{"compound": "Al7Ag3", "space_group": "P-1", "method": "r2SCAN", "energy above hull [meV/atom]": 37, "cohesive energy [eV/atom]": 3.36, "states at Fermi level [per eV per atom]": 0.31, "unenhanced Sommerfeld coefficient [mJ/(mol K²)]": 7.3, "density [g/cm³]": 5.21}